Calculated properties

cubic TaN(100)/bcc W(100) stack | r²SCAN+rVV10 | ideal work of separation (W_sep): 6.82 J/m2 | minimum interfacial distance: 2.12 Å | contact potential Vc: -1.07 eV
tetragonal Ba2SnO4(001)/hexagonal K3P(0001) stack | r²SCAN+rVV10 | ideal work of separation (W_sep): 0.38 J/m2 | minimum interfacial distance: 2.54 Å | dipole-induced potential shift at the interface: -0.25 eV
Pm-3m TlBr(110) on I4/mmm CaO2(001) | r²SCAN+rVV10 | ideal work of separation (W_sep): 0.44 J/m2 | minimum interfacial distance: 2.96 Å | dipole-induced potential shift at the interface: 0.06 eV
trigonal MgBe2N2(10-11)/cubic Ge(100) stack, lattice match 3 | r²SCAN+rVV10 | ideal work of separation (W_sep): 0.516 J/m2 | minimum interfacial distance: 2.67 Å | dipole-induced potential shift at the interface: -0.920 eV
orthorhombic CuTe(001)/tetragonal Mo2B(001) stack | r²SCAN+rVV10 | ideal work of separation (W_sep): 2.59 J/m2 | minimum interfacial distance: 2.67 Å | contact potential Vc: -0.18 eV
Pnma TiSi(001) on R-3m PtCoO2(0001) | r²SCAN+rVV10 | ideal work of separation (W_sep): 5.80 J/m2 | minimum interfacial distance: 2.28 Å | contact potential Vc: -1.30 eV
Pm-3m CoGa(110) on Fm-3m MgO(100) | r²SCAN+rVV10 (remark: this method failed a lab check: work of separation) | ideal work of separation (W_sep): 0.599 J/m2
orthorhombic ScAlN2(100) [wurtzite (11-20)]/monoclinic ScAl3N4(010) [wurtzite (11-20)] stack | r²SCAN+rVV10 | ideal work of separation (W_sep): 1.85 J/m2 | minimum interfacial distance: 1.82 Å | dipole-induced potential shift at the interface: 1.08 eV
tetragonal Ta4N5(100)/cubic SrS(100) stack, lattice match 2 | r²SCAN+rVV10 (remark: this method failed a lab check: work of separation) | ideal work of separation (W_sep): 1.13 J/m2
rhombohedral Ni3Se2(10-11)/fcc Cu(110) stack, lattice match 3 | r²SCAN+rVV10 | ideal work of separation (W_sep): 1.92 J/m2 | minimum interfacial distance: 2.33 Å | contact potential Vc: 0.146 eV
P-6m2 WN(10-10) on P31c Ge3N4(10-10) | r²SCAN+rVV10 (remark: this method failed a lab check: work of separation) | ideal work of separation (W_sep): 1.86 J/m2
tetragonal W5Si3(110)/cubic Ba3SnO(110) stack | r²SCAN+rVV10 | ideal work of separation (W_sep): 1.36 J/m2 | minimum interfacial distance: 2.64 Å | contact potential Vc: 3.30 eV
bcc Na(111)/tetragonal MoSi2(110) stack, lattice match 4 | r²SCAN+rVV10 | ideal work of separation (W_sep): 1.05 J/m2 | minimum interfacial distance: 2.81 Å | contact potential Vc: -1.47 eV
fcc Au(111)/half-Heusler YNiSb(110) stack | r²SCAN+rVV10 (remark: this method failed a lab check: work of separation) | ideal work of separation (W_sep): 2.18 J/m2